Simulation summary

Compound & Space group & Theory & Remark & P type limit above valence band [eV] & N type limit below conduction band [eV] \\
\hline
La2Cu2O2TeS & P4mm & r2SCAN with HSE06 band edges & only lower bounds & -0.43 & 1.79 \\
CdGaPS & R3m & r2SCAN with HSE06 band edges & - & 0.44 & -0.13 \\